First-principles data

## Au1 Ca2 Fe1 N1 [P4/mmm]
DFT-r2SCAN results
width of hyperbolic range: 0.00 eV
mean interband ε2 from 800 to 2500 nm: 10

## BaSr4Al5Sn [P-6m2]
DFT-r2SCAN results
interband ε2 (3 eV): 13
interband ε2 (5 eV): 4.0

## KCN5O3 [P2/c]
DFT-r2SCAN results
energy above hull: 656 meV/atom
cohesive energy: 4.27 eV/atom
density: 2.13 g/cm³

## Ir1 O12 Pm6 [R-3]
DFT-r2SCAN results
largest spin moment within a sphere without 4f moments: 1.23 μB

## Ba2InNpO6 [Fm-3m]
r2SCAN shifted to the HSE06 gap results
refractive index at long wavelengths: 1.99
electronic permittivity: 3.96
refractive index at 589 nm: 2.03
Abbe number: 34
onset of direct absorption at 1 per μm: 3.18 eV
calculated onset above band gap: 0.26 eV

## Au4 Ga3 Y2 Zn1 [P-4m2]
DFT-r2SCAN results
permittivity at 633 nm (ε1): -8.8
permittivity at 633 nm (ε2): 11

## S3 Se1 Zn4 [P-43m], Li dopant on a Zn site (Li_Zn)
r2SCAN+rVV10, against HSE06's band edges results
defect's acceptor level, above the valence-band top: 0.43 eV
defect's deepest level, from the nearer band edge: 0.43 eV

## In1 Te6 Y3 [Cmc2₁]
r2SCAN+rVV10 results
elastic constant (C11): 92.1 GPa
elastic constant (C12): 25.6 GPa
elastic constant (C13): 27.4 GPa
elastic constant (C22): 75.0 GPa
elastic constant (C23): 20.8 GPa
elastic constant (C33): 89.2 GPa

## Hf1 O1 Zr2 [C2], at 12 GPa
DFT-PBEsol results
volume: 16.0 Å³/atom

## Pb1 Si1 Sn2 [P3m1]
DFT-PBEsol results
remark: without LO-TO splitting
top optical phonon: 402 cm-1

## AgBiMgCl6 [P-31c]
r2SCAN+rVV10 results
volume: 25.0 Å³/atom

## C₄H₁₆In₂N₂Sb₂Se₇ [C2/c]
r2SCAN+rVV10 results
mean electron mass: 1.10 m_e

## Au1 Cs1 S2 [Cmcm]
MACE-MPA-0 (machine-learned potential) results
volume: 38.8 Å³/atom

## Zr3Ru2RhGa3 [P-62m]
DFT-r2SCAN results
bulk modulus: 164 GPa

## Nb1 Se4 Ta1 [C2/m]
r2SCAN+rVV10 results
layer spacing in the crystal: 6.29 Å
shortest contact between layers: 3.61 Å

## In3GaP3As [Cm], -1.2% biaxial strain in the (001) plane
DFT-PBEsol results
volume: 24.3 Å³/atom

## Ag2 Ba1 In1 [R-3m]
DFT-r2SCAN results
magnetisation: 0.030 T
spin polarisation at Fermi level: -17 %

## Pt1 W1 [Pmma]
DFT-HSE06 results
volume: 15.1 Å³/atom

## Cs2LiH3 [Cmcm]
DFT-r2SCAN results
mean Bader charge (Cs): 0.76 e
mean Bader charge (Li): 0.87 e
mean Bader charge (H): -0.80 e

## Cu1 In1 S4 Y2 [Cmcm]
DFT-r2SCAN results
distance to the next valence band: 0.09 eV

## Co1 Ir1 Nb1 Rh1 [Pmmm]
DFT-r2SCAN results
nearest neighbours (Co–Ir): 2.68 Å
nearest neighbours (Nb–Rh): 2.68 Å

## Ag1 Bi1 K2 [Cmcm], electron carriers
r2SCAN + spin-orbit coupling results
remark: The undoped crystal's own electrons and holes change the coefficient by 10 μV/K or more up to 10¹⁸ per cm³ at 900 K, and the second set's often at heavier doping and lower temperature too. Those values hang on the gap, and on giving electrons and holes the same relaxation time. r2SCAN usually makes a gap too narrow. HSE06 gives these bands a gap of 1.12 eV
Seebeck coefficient at 300 K (doping 1e+18 per cm³): -310 μV/K
Seebeck coefficient at 300 K (doping 1e+19 per cm³): -142 μV/K
Seebeck coefficient at 300 K (doping 1e+20 per cm³): -71 μV/K
Seebeck coefficient at 300 K (doping 1e+21 per cm³): -50 μV/K

## B4 Hf5 N4 Sn3 [Cm]
PET-OMat-S (machine-learned potential) results
shear modulus (Hill average): 61.14 GPa
Young's modulus (Hill average): 153.7 GPa
highest zone-centre vibration of the computed cell: 869.5 cm⁻¹
Poisson's ratio (Hill average): 0.257
longitudinal speed of sound in a polycrystal: 4.443 km/s
transverse speed of sound in a polycrystal: 2.540 km/s

## Ba1 Cu1 Si1 Sr1 [R3m]
r2SCAN+rVV10 results
exfoliation energy: 46.3 meV/Å²
exfoliation energy: 182 meV/atom
layer states at Fermi level: 0.83 per eV per atom
layer step in vacuum level: 0.09 eV
layer net moment: 0.97 μB per formula unit